Computed values

PtHf₃C [#63] / r2SCAN meta-GGA / volume of the conventional unit cell (20 atoms): 340.0 Å³
InHo₃As₄ [#221] / r2SCAN meta-GGA / volume of the conventional unit cell: 193.0 Å³ / number of formula units Z: 1